Sc3SnB in Pm-3m, #221; r2SCAN meta-GGA; Sc 3d PDOS at EF (states/eV/Sc atom) 0.31; Sn 5s PDOS at EF (states/eV/Sn atom) 0.001; Sn 5p PDOS at EF (states/eV/Sn atom) 0.024; B 2p PDOS at EF (states/eV/B atom) 0.20
Cu2RuO5 in C2/m, #12; r2SCAN+U; distance between the nearest ruthenium and oxygen atoms 1.74 Å; distance between the nearest copper and oxygen atoms 1.91 Å
KAg2SbS4 in I222, #23; r2SCAN meta-GGA; enthalpy of formation -0.49 eV per atom
La2Ni2Se (01-15) in R-3m, #166; r2SCAN meta-GGA (remark: on (01−15), next to La and Ni, at a higher saddle than the lowest, with the bond at 1.27 Å); ETS(N2 dissociation, r²SCAN) 0.05 eV